Calculated properties

With r2SCAN, we obtain for MgRb2Si4 (F-43m) a formation energy from the elements of -0.1 eV atom⁻¹.